Cs<sub>2</sub>N<sub>3</sub>I (P4/mbm, No. 127) by HSE06 hybrid DFT → conventional cell volume 376.2 Å³, number of atoms in the cell 12
NaHgCrCl<sub>6</sub> (P-31c, No. 163) by r2SCAN+U+rVV10 → conventional cell volume (Z = 2) 428.0 Å³, volume per atom 23.78 Å³
MgCo<sub>2</sub>Ge<sub>2</sub> (I4/mmm, No. 139) by r2SCAN meta-GGA → conventional cell volume 147.0 Å³, number of formula units Z 2
Al5N2As3 (I-4m2) by r2SCAN+D3(BJ)-ATM → conventional cell volume 332.2 Å³, number of atoms in the cell 20, volume per atom 16.61 Å³
Sc<sub>5</sub>Co<sub>4</sub>Cu (P4/mmm, No. 123) by HSE06 hybrid DFT → conventional cell volume 153.8 Å³, number of atoms in the cell 10
Li<sub>2</sub>H<sub>4</sub>O<sub>2</sub>BrI (Pmm2, No. 25) by r2SCAN meta-GGA → conventional cell volume (Z = 1) 142.3 Å³
Ca<sub>2</sub>Ni<sub>6</sub>SiC (R-3m, No. 166) by MACE-MPA-0 (machine-learned potential) → conventional cell volume (hexagonal axes, 30 atoms) 417.5 Å³
Ag<sub>5</sub>Pd (P-62m, No. 189) by HSEsol → conventional cell volume 98.56 Å³, number of atoms in the cell 6